[DFT (PBE)] ScGa2AlO6 in Cm: volume of the unit cell (Z = 2) = 215.4 Å³
[optPBE-vdW] Na2ScTiS4 in P2/m: unit cell volume = 156.1 Å³, number of formula units Z = 1
[r2SCAN meta-GGA] ZrAl2 in P63/mmc: unit cell volume (24 atoms) = 422.2 Å³, volume per atom = 17.59 Å³
[HSE06 hybrid DFT] Zn3CdS4 in Amm2: unit-cell volume = 357.9 Å³, number of formula units Z = 2
[r2SCAN+rVV10] PdPtP4 in P21/c: unit cell volume (12 atoms) = 187.1 Å³
[N12] PdPbF6 in R-3m: unit cell volume (hexagonal axes, 24 atoms) = 320.0 Å³, volume per atom = 13.34 Å³
[PET-OMat-S (machine-learned potential)] ZrVN2 in R-3m: conventional cell volume (hexagonal axes) = 126.5 Å³, number of atoms in the cell = 12, volume per atom = 10.54 Å³
[DFT (PBEsol)] Na2PdH4 in I4/mmm: cell volume V (Z = 2) = 180.1 Å³
[r2SCAN meta-GGA] Y3O2 in R-3m: unit cell volume (hexagonal axes) = 269.7 Å³, number of atoms in the cell = 15
[mBEEF] IrGeP in Pmn21: conventional cell volume = 92.54 Å³, number of atoms in the cell = 6
[DFT (PBE)] La2Ag4MgTl in P4/mmm: volume of the unit cell = 194.2 Å³, number of atoms in the cell = 8
[r2SCAN meta-GGA] PbSi3C2Ge2 in Fmm2: volume of the conventional unit cell = 548.6 Å³, number of formula units Z = 4, volume per atom = 17.14 Å³